r2SCAN+U run on monoclinic Fe5O(PO4)3 (P2_1/m) finished: total magnetic moment = 0.00 μB per formula unit
r2SCAN run on tetragonal BaGdSb (I4/mmm) finished: magnetic moment = 8.26 μB per formula unit
r2SCAN+rVV10 run on orthorhombic KInBr4 (Ama2) finished: magnetic moment = 0.00 μB/formula unit
rev-vdW-DF2+SOC run on MnPtNi2N (P4/mmm) finished: magnetic moment per formula unit = 0.00 μB